Computed values

LDA run on MoRe2S5Te in P3m1 finished: total magnetic moment = 0.00 μB per formula unit
r²SCAN run on CaO4S in P3121 finished: total magnetic moment = 0.00 μB per formula unit
LDA run on MgNi4Pt4 in I4/mmm (remark: another spin order may be lower) finished: total magnetic moment = 0.89 μB per formula unit
LDA run on MnNV in I41md (remark: another spin order may be lower) finished: total magnetic moment = 0.98 μB per formula unit
r²SCAN run on Fe2Hf3In3 in P-62m finished: total magnetic moment = 2.49 μB per formula unit
PBEsol run on Co2Fe3Pt in P-3m1 (remark: another spin order may be lower) finished: total magnetic moment = 12.30 μB per formula unit
r²SCAN+rVV10 run on AlGaN2 in Pna21 finished: total magnetic moment = 0.00 μB per formula unit
r²SCAN+U+rVV10 run on Br4KMnNa in P21/m finished: total magnetic moment = 0.00 μB per formula unit